Calculated properties

| compound | symmetry | case | functional | result |
|---|---|---|---|---|
| La2S3 | C2/m | - | r²SCAN | min. optical phonon freq. at Γ (imag. as negative) 44.81 cm⁻¹ |
| Nb2Mg | I4/mmm, tetragonal | - | HSE06 | min. optical phonon freq. at Γ (imag. as negative) 183.3 cm⁻¹ |
| IrSnTe | P21/c | on the lattice of IrSnSe | PBEsol | min. optical phonon freq. at Γ (imag. as negative) 67.89 cm⁻¹ |
| Na2CuAg3Cl6 | C2 | -1.2% biaxial strain in the (100) plane | PBEsol | min. optical phonon freq. at Γ (imag. as negative) 21.13 cm⁻¹ |
| NiCuIn | F-43m, cubic | - | HSE06 | min. optical phonon freq. at Γ (imag. as negative) 137.6 cm⁻¹ |
| Ti3GeN2 | P6_3/mmc, hexagonal | - | PET-MAD-S 1.6 (machine-learned potential) | min. optical phonon freq. at Γ (imag. as negative) 71.63 cm⁻¹ |
| GaIn2BAs4 | P3m1, trigonal | - | r²SCAN | min. optical phonon freq. at Γ (imag. as negative) 36.05 cm⁻¹ |
| Ni5Al7 | Amm2 | - | MACE-MPA-0 (machine-learned potential) | min. optical phonon freq. at Γ (imag. as negative) 76.67 cm⁻¹ |
| D022 MoNi3 | I4/mmm | - | PBEsol | min. optical phonon freq. at Γ (imag. as negative) 197.4 cm⁻¹ |
| Fe2InB2 | Cmmm, orthorhombic | with the lattice vectors of Fe2AlB2 | PBEsol | min. optical phonon freq. at Γ (imag. as negative) 149.1 cm⁻¹ |
| PbSi2CGe2 | Imm2, orthorhombic | - | optB88-vdW | min. optical phonon freq. at Γ (imag. as negative) 41.72 cm⁻¹ |
| TiPd7 | Fm-3m, cubic | +1.5% (001) biaxial strain | GFN1-xTB (tight binding) | min. optical phonon freq. at Γ (imag. as negative) 36.39 cm⁻¹ |
| SrAuZnSi2 | I-4m2 | - | SevenNet-l3i5 (machine-learned potential) | min. optical phonon freq. at Γ (imag. as negative) 38.81 cm⁻¹ |
| ordered Ga0.2Al0.8N | Imm2, orthorhombic | +1% axial strain in the [100] direction | PBEsol | min. optical phonon freq. at Γ (imag. as negative) 157.0 cm⁻¹; average lattice thermal conductivity at room temperature 100.1 W/(m·K); mean κ_lat of the monoisotopic crystal at room temperature 103.2 W/(m·K) |
| BaLaTi2S5 | P4/mmm | - | SevenNet-l3i5 (machine-learned potential) | min. optical phonon freq. at Γ (imag. as negative) 44.80 cm⁻¹ |
| Sr3Sc2O6 | I4/mmm, tetragonal | +1.2% (001) biaxial strain | PBEsol | min. optical phonon freq. at Γ (imag. as negative) 54.89 cm⁻¹; mean clamped-ion dielectric constant 4.082; mean long-wavelength refractive index 2.020; optical birefringence (extraordinary minus ordinary) -0.008 |